Calculated properties

formula, space group, case, theory, remark, result
Mn2V3GaS8, "R-3m, rhombohedral", -, PBEsol, not the ground state, C13 64.01 GPa; C33 145.7 GPa; C44 23.15 GPa; maximum local spin moment 3.879 Bohr magnetons; polycrystalline Poisson's ratio ν (Hill average) 0.432; longitudinal wave velocity of the polycrystalline aggregate 4.614 km s⁻¹
ZrAlC2, "P4/mmm, tetragonal", -, PBEsol, -, "C13 117.0 GPa; C33 329.7 GPa; C44 87.60 GPa; polycrystalline Poisson's ratio ν (Hill average) 0.272; longitudinal wave velocity of the polycrystalline aggregate 8.153 km s⁻¹; speed of sound (shear waves, polycrystal) 4.562 km s⁻¹"
TiIr2Cu, P4/mmm, -, PBEsol, -, "C13 217.2 GPa; C33 343.7 GPa; C44 145.3 GPa; isotropically averaged Drude plasma energy 4.508 eV; ħω_p,ab 4.949 eV; Drude plasma energy ħω_p along the c axis 3.464 eV"
Mg4CdSe5, "R3m, rhombohedral", -, PBEsol, -, "C13 33.96 GPa; C33 77.30 GPa; C44 13.07 GPa; polycrystalline Poisson's ratio ν (Hill average) 0.360; longitudinal wave velocity of the polycrystalline aggregate 4.269 km s⁻¹; speed of sound (shear waves, polycrystal) 1.996 km s⁻¹"
1T-NbSe2, -, -, HSE06+D3(BJ), -, C13 22.01 GPa; C33 83.67 GPa; C44 36.06 GPa; polycrystalline Poisson's ratio ν (Hill average) 0.185
GaAl2B2P5, R3m, -, PBEsol, -, C13 53.42 GPa; C33 252.3 GPa; C44 50.81 GPa; polycrystalline Poisson's ratio ν (Hill average) 0.251; empirically estimated Vickers hardness 9.351 GPa; longitudinal wave velocity of the polycrystalline aggregate 7.892 km s⁻¹
Pd2PtAu, P4/mmm, -, PBEsol, -, "C13 195.3 GPa; C33 244.9 GPa; C44 80.17 GPa; polycrystalline Poisson's ratio ν (Hill average) 0.389; longitudinal wave velocity of the polycrystalline aggregate 4.151 km s⁻¹; speed of sound (shear waves, polycrystal) 1.773 km s⁻¹"
ZrCu2Ga, "P4/mmm, tetragonal", -, PBEsol, -, "C13 113.9 GPa; C33 150.8 GPa; C44 60.02 GPa; isotropically averaged Drude plasma energy 5.006 eV; ħω_p,ab 4.052 eV; Drude plasma energy ħω_p along the c axis 6.508 eV"
RbAlSi, "P-6m2, hexagonal", -, PBEsol, -, "C13 4.55 GPa; C33 46.10 GPa; C44 12.19 GPa; polycrystalline Poisson's ratio ν (Hill average) 0.224; longitudinal wave velocity of the polycrystalline aggregate 4.925 km s⁻¹; speed of sound (shear waves, polycrystal) 2.938 km s⁻¹"
SrCuO2, "P4/mmm, tetragonal", cell parameters taken from SrAgO2, r2SCAN, -, "C13 13.18 GPa; C33 138.1 GPa; C44 35.39 GPa; polycrystalline Poisson's ratio ν (Hill average) 0.217; longitudinal wave velocity of the polycrystalline aggregate 4.886 km s⁻¹; speed of sound (shear waves, polycrystal) 2.936 km s⁻¹"
PoGa2Te4, "I4/m, tetragonal", -, PBEsol, -, "C13 9.60 GPa; C33 63.57 GPa; C44 17.11 GPa; polycrystalline Poisson's ratio ν (Hill average) 0.164; longitudinal wave velocity of the polycrystalline aggregate 2.668 km s⁻¹; speed of sound (shear waves, polycrystal) 1.692 km s⁻¹"
Li4OBrI, "I4mm, tetragonal", -, PBEsol, -, "C13 17.40 GPa; C33 31.90 GPa; C44 17.63 GPa; polycrystalline Poisson's ratio ν (Hill average) 0.224; longitudinal wave velocity of the polycrystalline aggregate 3.897 km s⁻¹; speed of sound (shear waves, polycrystal) 2.324 km s⁻¹"
CsKCaH4, I4mm, -, PBEsol+D3(BJ), -, "C13 7.83 GPa; C33 40.71 GPa; C44 7.47 GPa; polycrystalline Poisson's ratio ν (Hill average) 0.244; longitudinal wave velocity of the polycrystalline aggregate 3.757 km s⁻¹; speed of sound (shear waves, polycrystal) 2.187 km s⁻¹"
CaSr2Br6, "R-3m, rhombohedral", -, rVV10, -, C13 12.12 GPa; C33 19.12 GPa; C44 7.08 GPa; polycrystalline Poisson's ratio ν (Hill average) 0.299
EuTi2Ir2, I4/mmm, -, r2SCAN, -, C13 109.9 GPa; C33 197.9 GPa; C44 32.49 GPa; maximum local spin moment 6.846 Bohr magnetons; polycrystalline Poisson's ratio ν (Hill average) 0.386; longitudinal wave velocity of the polycrystalline aggregate 4.118 km s⁻¹
HgSiPH, P3m1, -, rev-vdW-DF2, -, C13 5.03 GPa; C33 20.39 GPa; C44 2.76 GPa; polycrystalline Poisson's ratio ν (Hill average) 0.263
MnPd3Al4, "P4/mmm, tetragonal", -, PBEsol, -, C13 141.6 GPa; C33 193.6 GPa; C44 99.28 GPa; maximum local spin moment 1.445 Bohr magnetons; polycrystalline Poisson's ratio ν (Hill average) 0.328; longitudinal wave velocity of the polycrystalline aggregate 5.842 km s⁻¹
Co3CuAl4, "P3m1, trigonal", -, rVV10, -, C13 84.58 GPa; C33 188.2 GPa; C44 36.74 GPa; maximum local spin moment 1.386 Bohr magnetons; polycrystalline Poisson's ratio ν (Hill average) 0.351; longitudinal wave velocity of the polycrystalline aggregate 5.626 km s⁻¹
Al8As5Sb3, "R3m, rhombohedral", -, PBEsol, -, C13 34.05 GPa; C33 125.6 GPa; C44 30.06 GPa; polycrystalline Poisson's ratio ν (Hill average) 0.270; empirically estimated Vickers hardness 5.202 GPa; longitudinal wave velocity of the polycrystalline aggregate 5.262 km s⁻¹
MgZrNi2, P4/mmm, -, GAM, -, "C13 67.88 GPa; C33 146.1 GPa; C44 52.96 GPa; isotropically averaged Drude plasma energy 5.046 eV; ħω_p,ab 4.955 eV; Drude plasma energy ħω_p along the c axis 5.224 eV"
MgCdSe2, P-4m2, -, PBEsol, -, "C13 44.32 GPa; C33 59.29 GPa; C44 22.26 GPa; polycrystalline Poisson's ratio ν (Hill average) 0.363; longitudinal wave velocity of the polycrystalline aggregate 3.948 km s⁻¹; speed of sound (shear waves, polycrystal) 1.832 km s⁻¹"
YLiSTe, "R-3m, rhombohedral", -, PBEsol, -, "C13 34.19 GPa; C33 74.43 GPa; C44 26.93 GPa; polycrystalline Poisson's ratio ν (Hill average) 0.323; longitudinal wave velocity of the polycrystalline aggregate 4.162 km s⁻¹; speed of sound (shear waves, polycrystal) 2.127 km s⁻¹"
SrRu3Ga2, "P6/mmm, hexagonal", -, PBEsol, -, C13 108.1 GPa; C33 256.0 GPa; C44 73.58 GPa; maximum local spin moment 0.671 Bohr magnetons; polycrystalline Poisson's ratio ν (Hill average) 0.327; longitudinal wave velocity of the polycrystalline aggregate 5.090 km s⁻¹
ScV2, "P6/mmm, hexagonal", -, PBEsol, -, "C13 82.46 GPa; C33 187.3 GPa; C44 34.53 GPa; polycrystalline Poisson's ratio ν (Hill average) 0.345; longitudinal wave velocity of the polycrystalline aggregate 5.990 km s⁻¹; speed of sound (shear waves, polycrystal) 2.913 km s⁻¹"
TaPd2Au, "R-3m, rhombohedral", -, PBEsol, -, "C13 132.5 GPa; C33 327.4 GPa; C44 55.20 GPa; polycrystalline Poisson's ratio ν (Hill average) 0.367; longitudinal wave velocity of the polycrystalline aggregate 4.146 km s⁻¹; speed of sound (shear waves, polycrystal) 1.899 km s⁻¹"
TaPt2, I4/mmm, -, rev-vdW-DF2, -, C13 181.7 GPa; C33 475.6 GPa; C44 97.46 GPa; polycrystalline Poisson's ratio ν (Hill average) 0.371